Simulation summary

- monoclinic CrNpCl6 [C2/m]: r2SCAN+U+rVV10 shifted to the HSE06 gap direct optical absorption onset E_onset at 10 μm⁻¹ 1.36 eV, ideal solar cell efficiency for a 0.5 μm thick absorber with direct absorption only 30.4 %
- rhombohedral MgO (magnesium oxide) [R-3m]: DD-RSH-CAM calculated excess of the smallest direct bandgap over the fundamental bandgap at the DD-RSH-CAM level 0.00 eV
- hexagonal diamond Si [P63/mmc]: DFT (r2SCAN) optical permittivity ε_opt 11.7, lattice contribution to the static dielectric constant 0.00, refractive index (RI) 3.42, optical birefringence 0.134, reflectivity below the band gap 0.300, electronic polarisability 3.76 Å³ per formula unit [experiment: Si (Fd-3m): electronic permittivity 11.695 (intrinsic, long-wavelength limit of measured n squared, free-carrier contribution excluded, refractive index extrapolation), refractive index 3.42 (mid-infrared)]
- rhombohedral KPO2NH [R-3]: DFT (r2SCAN) conduction-band effective mass 0.52 m_e
- LiFeP2O7 [P21], at 300 K: r2SCAN+U third- to second-order force ratio F3/F2 in percent at classical thermal displacements 13, percentage of the inverse lifetime of heat-carrying phonons due to four-phonon collisions 16, percent of lattice heat conduction due to interband phonon tunneling 8
- orthorhombic Mg3WN4 [Pmn2_1]: DFT (r2SCAN) avg. Bader vol. (Mg) 5.3 Å3, avg. Bader vol. (W) 11.8 Å3, avg. Bader vol. (N) 18.8 Å3
- hexagonal TiCoAl (10-10) surface [P-62m], 8.0 Å film: DFT (PBEsol) electron work function 4.4 eV
- monoclinic Pt3P2 [C2/c]: hybrid DFT (HSE06) calculated electronic band gap 0.0 eV
- monoclinic Sc6GaS5 [C2/m]: DFT (r2SCAN) stiffness coefficient c44 79.2 GPa, stiffness coefficient c55 79.2 GPa, stiffness coefficient c66 63.1 GPa, stiffness coefficient c15 -21.2 GPa, stiffness coefficient c25 21.6 GPa, stiffness coefficient c35 0.6 GPa
- monoclinic BaCuB2O5 [C2]: DFT (r2SCAN) calculated minimum direct band gap 1.92 eV
- tetragonal MgZn2HgS4 [I-4]: HSE12s calculated min. direct gap 2.716 eV
- hexagonal La5Sb3Br (10-11) surface [P6_3/mcm], a half layer of Br termination above La: r2SCAN+rVV10 electron work function 3.0 eV